BaLa2Co (space group R-3m) was studied in r2SCAN, where its distance to the convex hull equals 113 meV/atom, its E_coh per atom equals 3.59 eV atom⁻¹ and its ρ_calc equals 5.22 g cm⁻³. AsGeO₄Tl (space group No. 11) was studied in r2SCAN+rVV10, where its distance to the convex hull equals 99 meV/atom, its E_coh per atom equals 4.37 eV atom⁻¹, its ρ_calc equals 5.55 g cm⁻³ and its SOC-corrected formation energy equals -1.359 eV atom⁻¹. Within r2SCAN+rVV10, AsCsPo₂ (space group No. 166) is found to have a distance to the convex hull of 182 meV/atom, an E_coh per atom of 2.52 eV atom⁻¹, a ρ_calc of 6.87 g cm⁻³ and a SOC-corrected formation energy of -0.296 eV atom⁻¹. Within r2SCAN+rVV10, Ag₂Cl₆IRb (space group No. 1) is found to have a distance to the convex hull of 82 meV/atom, an E_coh per atom of 2.49 eV atom⁻¹, a ρ_calc of 3.79 g cm⁻³ and a SOC-corrected formation energy of -0.836 eV atom⁻¹. Within r2SCAN+rVV10, Bi₂Sn₂Te₅ (space group No. 164) is found to have a distance to the convex hull of 3 meV/atom, an E_coh per atom of 3.00 eV atom⁻¹, a ρ_calc of 7.11 g cm⁻³ and a SOC-corrected formation energy of -0.231 eV atom⁻¹. Al₂FeSSe₃ (space group No. 1) was studied in r2SCAN, where its distance to the convex hull equals 18 meV/atom, its E_coh per atom equals 4.07 eV atom⁻¹ and its ρ_calc equals 3.80 g cm⁻³. Within r2SCAN, F₁₂OsTl₆ (space group No. 2) is found to have a distance to the convex hull of 56 meV/atom, an E_coh per atom of 3.59 eV atom⁻¹, a ρ_calc of 7.33 g cm⁻³ and a SOC-corrected formation energy of -1.892 eV atom⁻¹. Within r2SCAN+U, BaMo₂NiO₈ (space group No. 148) is found to have a distance to the convex hull of 74 meV/atom and a ρ_calc of 5.03 g cm⁻³. Within r2SCAN+U+rVV10, BrCl₄GaMn (space group No. 12) is found to have a distance to the convex hull of 54 meV/atom and a ρ_calc of 2.90 g cm⁻³. Within r2SCAN, NpO(SO4) (space group C2/c) is found to have a distance to the convex hull of 0.0 meV/atom, an E_coh per atom of 5.45 eV atom⁻¹, a ρ_calc of 5.18 g cm⁻³ and a SOC-corrected formation energy of -2.370 eV atom⁻¹. RuSi₆₄ (space group No. 215) was studied in r2SCAN, where its distance to the convex hull equals 50 meV/atom, its E_coh per atom equals 4.67 eV atom⁻¹ and its ρ_calc equals 2.44 g cm⁻³. C10H14ClN3O2 (space group Cc) was studied in r2SCAN+rVV10, where its distance to the convex hull equals 156 meV/atom, its E_coh per atom equals 4.67 eV atom⁻¹ and its ρ_calc equals 1.48 g cm⁻³. ZnGaAlTe3Se (space group P1) was studied in r2SCAN+rVV10, where its distance to the convex hull equals 27 meV/atom, its E_coh per atom equals 3.25 eV atom⁻¹, its ρ_calc equals 5.17 g cm⁻³ and its SOC-corrected formation energy equals -0.571 eV atom⁻¹. weberite strontium pyroantimonate was studied in r2SCAN, where its distance to the convex hull equals 0.0 meV/atom, its E_coh per atom equals 4.93 eV atom⁻¹, its ρ_calc equals 5.87 g cm⁻³ and its SOC-corrected formation energy equals -2.327 eV atom⁻¹. Within r2SCAN+rVV10, La₆P₄Si (space group No. 63) is found to have a distance to the convex hull of 3 meV/atom, an E_coh per atom of 5.52 eV atom⁻¹ and a ρ_calc of 5.11 g cm⁻³. Within r2SCAN, AlCd₂F₈Na (space group No. 65) is found to have a distance to the convex hull of 42 meV/atom, an E_coh per atom of 4.17 eV atom⁻¹ and a ρ_calc of 4.42 g cm⁻³. Within r2SCAN+rVV10, C₆H₁₁Cl₂N₃O₁₀ (space group No. 2) is found to have a distance to the convex hull of 677 meV/atom, an E_coh per atom of 3.97 eV atom⁻¹ and a ρ_calc of 1.90 g cm⁻³. Within r2SCAN+rVV10, Cs₂HfLi₂Te₄ (space group No. 21) is found to have a distance to the convex hull of 0.0 meV/atom, an E_coh per atom of 3.61 eV atom⁻¹, a ρ_calc of 4.82 g cm⁻³ and a SOC-corrected formation energy of -1.221 eV atom⁻¹. NbO₆Ra₂Y (space group No. 225) was studied in r2SCAN, where its distance to the convex hull equals 0.0 meV/atom, its E_coh per atom equals 6.38 eV atom⁻¹, its ρ_calc equals 7.78 g cm⁻³ and its SOC-corrected formation energy equals -3.331 eV atom⁻¹. Na₃NiO₆Pd₂ (space group No. 12) was studied in r2SCAN+U, where its distance to the convex hull equals 37 meV/atom and its ρ_calc equals 5.56 g cm⁻³. Within r2SCAN, FInO₃Sr₂ (space group No. 129) is found to have a distance to the convex hull of 76 meV/atom, an E_coh per atom of 5.00 eV atom⁻¹ and a ρ_calc of 5.38 g cm⁻³. Within r2SCAN, Am₂PbS₈Si₂ (space group No. 9) is found to have a distance to the convex hull of 0.0 meV/atom, an E_coh per atom of 4.35 eV atom⁻¹, a ρ_calc of 5.39 g cm⁻³ and a SOC-corrected formation energy of -1.241 eV atom⁻¹. Within r2SCAN, BInNa₂S₄ (space group No. 82) is found to have a distance to the convex hull of 73 meV/atom, an E_coh per atom of 3.76 eV atom⁻¹ and a ρ_calc of 2.90 g cm⁻³. CrLi₄O₆Pb (space group No. 5) was studied in r2SCAN, where its distance to the convex hull equals 88 meV/atom, its E_coh per atom equals 4.35 eV atom⁻¹, its ρ_calc equals 5.39 g cm⁻³ and its SOC-corrected formation energy equals -1.863 eV atom⁻¹.